| Crystal | Space group | System | Theory | Remark | Result | measured |
|---|---|---|---|---|---|---|
| AgGaSeS | I212121 | holes | r2SCAN with spin–orbit coupling | The undoped crystal's own electrons and holes change the coefficient by 10 μV/K or more up to 10¹⁸ per cm³ at 900 K, and the second set's often at heavier doping and lower temperature too. Those values hang on the gap, and on giving electrons and holes the same relaxation time. r2SCAN usually makes a gap too narrow. HSE06 gives these bands a gap of 1.83 eV | Seebeck coefficient α for a doping density of 1e+18/cm³ at room temperature 537 μV/K; Seebeck coefficient α for a doping density of 1e+19/cm³ at room temperature 346 μV/K; Seebeck coefficient α for a doping density of 1e+20/cm³ at room temperature 197 μV/K; Seebeck coefficient α for a doping density of 1e+21/cm³ at room temperature 104 μV/K | - |
| orthorhombic dibarium silicate | Pnma | - | LAK | - | formation energy per atom -3.3 eV atom⁻¹ | formation enthalpy = -544.8 kcal/mol |
| SnSr3O4 | Amm2 | - | HSE06 | - | calculated minimum direct band gap 2.966 eV | - |
| Sn2Ca6O | Fm-3m | neutral vacant Sn site, 36 atoms per supercell | r2SCAN | doubtful: the moment doesn't fit the electron count, so bands are partly filled on this k-mesh | total magnetization of the cell 1.5 μB; largest local spin magnetic moment μ_spin 0.021 μB | - |
| Ti3C2As | P63/mmc | -1% biaxial strain in the (10-10) plane | HSE06 | - | DOS within ~0.4 eV of EF 0.333 states/eV per atom; E_strained − E_unstrained 1.818 meV per atom; average in-plane stress (σxx + σyy)/2 (tensile > 0) -2.954 GPa | - |
| Sn4AuPt | P4/mmm | - | r2SCAN | - | mean atoms-in-molecules (AIM) basin volume for Pt 25.2 Å3; mean atoms-in-molecules (AIM) basin volume for Au 25.4 Å3; mean atoms-in-molecules (AIM) basin volume for Sn 23.4 Å3 | - |
| Cu8NiTi3 | P-3m1 | - | HSEsol | - | calculated E_gap 0.0 eV | - |
| IrNi2Te4 | C2/m | - | r2SCAN | - | hyperbolic bandwidth 0.00 eV; mean imaginary part of the interband dielectric function from 800 to 2500 nm 44 | - |
| Cs2Pb2Po(CO3)F2 | P-6m2 | - | HSE06 | - | calculated E_gap 1.5 eV | - |
| LaIr3Al2 | P6/mmm | - | r2SCAN | - | volume-normalised absorption cross-section of a small spherical particle in water over 400–700 nm 20 μm²/μm³; volume-normalised absorption cross-section of a small spherical particle in water over 700–1350 nm 4.5 μm²/μm³ | - |
| RbAlTe2 | I4/mcm | - | Meep, on r2SCAN+rVV10 with the gap of HSE06 | - | WGP ER (λ = 248 nm) 39.5 dB; wire-grid transmittance T at λ = 248 nm 34 % | - |
| Zn2HgMgSe4 | P-4m2 | biaxial ε∥ = -1.5%, (001) plane | r2SCAN | - | V/N 25 Å^3/atom | - |
| rock-salt vanadium(IV) carbide | - | - | LDA | - | DOS within ~0.4 eV of EF 0.535 states/eV per atom | - |
| Mo3VS7Te | P3m1 | at the lattice parameters of TaMo3S7Te | rev-vdW-DF2 | - | magnetic moment per atom 0.1 μ_B/atom | - |
| amorphous Ge36Se36Te28 | - | - | r2SCAN+rVV10 | a learned potential made the glass; this method failed its lab check; its conductivities tend to be low | vibrational thermal conductivity at 600 K in the Allen–Feldman model 0.143 W/m-K | - |
| ScRbP2S6 | Fdd2 | - | HSE06 | - | calculated direct gap Eg^dir 3.66 eV; bandgap calculated with spin–orbit coupling (SOC) 3.65 eV | - |
| SrBa3 | Cmcm | - | r2SCAN | - | mean atoms-in-molecules (AIM) basin volume for Ba 59.5 Å3; mean atoms-in-molecules (AIM) basin volume for Sr 71.8 Å3 | - |
| InCu2Ta | Fm-3m | biaxial ε∥ = +1%, (110) plane | r2SCAN | - | V/N 15 Å^3/atom | - |
| Zn3Cu6As4S12 | R3 | Cu-site Pr, 9b (0.05, 0.17, 0.68) | HSE06 | further charges may be stable; 4f levels left out | (+2/0) defect level above the top of the valence band 0.27 eV; (+2/0) defect level below the bottom of the conduction band 1.36 eV | - |
| cubic NbC(100)/tetragonal AlInP2(112) [zincblende (110)] junction | - | - | r2SCAN+rVV10 | this method failed a lab check: work of separation | work of interfacial separation 0.89 J/m^2 | - |
| VWSe2S2 | P-6m2 | - | r2SCAN+rVV10 | - | mean atoms-in-molecules (AIM) basin volume for V 9.6 Å3; mean atoms-in-molecules (AIM) basin volume for W 13.1 Å3; mean atoms-in-molecules (AIM) basin volume for Se 24.8 Å3; mean atoms-in-molecules (AIM) basin volume for S 21.6 Å3 | - |
| NaLi2In6 | Immm | - | r2SCAN | - | real permittivity ε′ at 633 nm 4.9; imaginary part of the dielectric function at 633 nm 33 | - |
| Ag2RhMg2 | Cmmm | - | r2SCAN | - | main component Vzz of the EFG tensor at Ag -5.28 ×10²¹ V/m²; EFG asymmetry (Ag) 0.93 | - |
| SnV2O6 | P-31m | in the ferromagnetic phase | r2SCAN | - | V/N 10 Å^3/atom | - |